Simulation summary

Calculations on Ba3Ti2TaO9 in P-3m1 with r2SCAN+U yield a μ_0M_s of 0.059 T and a spin polarisation P(EF) of 100 %. Calculations on K₂RaSnTe₄ in I4̄2m with r2SCAN+rVV10 yield a hole eff. mass (ab plane) of 0.69 m₀ and a hole effective mass along [001] of 3.6 m₀. With DFT (r2SCAN), we obtain for ScRuPtIn in F4̄3m an In 5s electron count per atom (filled states) of 1.1, a DOS-weighted average of E − EF over occupied In 5s states of -6.90 eV, an In 5p electron count per atom (filled states) of 2.3 and a DOS-weighted average of E − EF over occupied In 5p states of -3.79 eV. With r2SCAN + spin-orbit coupling, we obtain for holes in SrZrSi3O9 in P-6c2 a thermoelectric power at 300 K and a carrier density of 1e+18 cm⁻³ of 707 uV/K, a thermoelectric power at 300 K and a carrier density of 1e+19 cm⁻³ of 509 uV/K, a thermoelectric power at 300 K and a carrier density of 1e+20 cm⁻³ of 310 uV/K and a thermoelectric power at 300 K and a carrier density of 1e+21 cm⁻³ of 116 uV/K. Calculations on YCuSnSe₃ in Cmcm with r2SCAN shifted to the HSE06 gap yield a refractive index n along [100] at λ = 589 nm of 3.99, an index of refraction along b at a wavelength of 589 nm of 3.75 and a RI at 589 nm (along c) of 3.60. Calculations on Mn4Fe3 in P6/mmm with DFT (r2SCAN) yield a largest local moment of 3.82 μ_B, a μ_0M_s of 0.91 T and a magnitude of the spin polarisation of the Fermi-level density of states of 9 %. With r2SCAN+rVV10 with HSE06 band edges, we obtain for P4/mmm NbIr(110) on P4/nmm SrTiN2(001) (remark: this method failed a lab check: a barrier's change between two metals on one substrate) a Schottky barrier height for electrons of -0.15 eV and a Schottky barrier height for holes of 2.06 eV. With hybrid DFT (HSE06), we obtain for a neutral Cu-on-Al antisite in PtCu2Al in I-4m2 (32-atom cell, from the pure elements) (remark: doubtful: it includes the strain energy of another functional's geometry) an energy of formation of 1.2 eV. Calculations on neutral O at an interstitial site (Oᵢ) in Zr₃C₂Si in P6₃/mmc (relative to the pure elements, supercell of 36 atoms) with DFT (PBEsol) yield an energy of formation of -3.1 eV. Calculations on HfAlC in Pmma with DFT (r2SCAN) yield a ρ_calc of 8.81 g cm⁻³, an energy above the convex hull of competing phases of 55 meV per atom, an E_coh of 6.54 eV atom⁻¹ and a total DOS at the Fermi energy of 0.20 per eV per atom. With r2SCAN with HSE06 band edges, we obtain for the HfGe₂–InP(100) interface (remark: this method failed a lab check: a barrier's change between two contacts on one III–V crystal; this method failed a lab check: a barrier's change between two nitrides or other such compounds on Si or Ge) a Schottky barrier height for electrons of 0.432 eV and a Schottky barrier height for holes of 0.904 eV. Calculations on Y₃Mg₃CuAgGa in P6̄ with DFT (r2SCAN) yield a hyperbolic spectral bandwidth Δ(ħω) of 0.00 eV and an average imaginary part of the interband relative permittivity (800–2500 nm) of 40.